r2SCAN+D4 predicts that BeCuAlSe3 (Cm) (remark: doubtful: it includes the strain energy of another functional's geometry) has a ΔE<sub>f</sub> of -0.79 eV atom⁻¹. DFT-HSE06 gives TiCu<sub>4</sub>S<sub>4</sub> (I-42m) a ΔE<sub>f</sub> of -0.76 eV atom⁻¹. DFT-r2SCAN gives AcThPaO6 (Imm2) a ΔE<sub>f</sub> of -3.99 eV atom⁻¹. DFT-PBEsol gives TaMoTiO<sub>6</sub> (P-31c) a ΔE<sub>f</sub> of -2.55 eV atom⁻¹. DFT-r2SCAN gives ZnGaAl2 (P4/mmm) a ΔE<sub>f</sub> of 0.08 eV atom⁻¹. DFT-PBEsol gives RbGaBiH (P3m1) a ΔE<sub>f</sub> of -0.26 eV atom⁻¹. DFT-r2SCAN predicts that Ru<sub>2</sub>SrBP (I4mm) has a ΔE<sub>f</sub> of -0.73 eV atom⁻¹. DFT-r2SCAN predicts that Ti<sub>2</sub>ON (P4/mmm) has a ΔE<sub>f</sub> of -2.24 eV atom⁻¹. MACE-MPA-0 (machine-learned potential) gives GeCu<sub>3</sub> (P6<sub>3</sub>/mmc) a ΔE<sub>f</sub> of 0.00 eV atom⁻¹. DFT-r2SCAN predicts that Au<sub>2</sub>Sc<sub>7</sub>Se<sub>2</sub> (Imm2) has a ΔE<sub>f</sub> of -1.02 eV atom⁻¹. DFT-r2SCAN predicts that ordered Mg<sub>0.25</sub>Zn<sub>0.75</sub>O (Cm) has a ΔE<sub>f</sub> of -1.95 eV atom⁻¹. DFT-PBEsol gives Ga<sub>3</sub>Ir<sub>5</sub> (Cmmm) a ΔE<sub>f</sub> of -0.21 eV atom⁻¹. DFT-r2SCAN predicts that CaPt4P6 (C2/c) has a ΔE<sub>f</sub> of -0.94 eV atom⁻¹. DFT-r2SCAN predicts that GTOS (I4/mmm) has a ΔE<sub>f</sub> of -3.17 eV atom⁻¹. DFT-r2SCAN gives ordered Ga<sub>0.25</sub>Al<sub>0.75</sub>N (Pm) a ΔE<sub>f</sub> of -1.38 eV atom⁻¹. DFT-r2SCAN gives Pb<sub>8</sub>InK<sub>3</sub>Rb<sub>2</sub> (R-3m) a ΔE<sub>f</sub> of -0.30 eV atom⁻¹.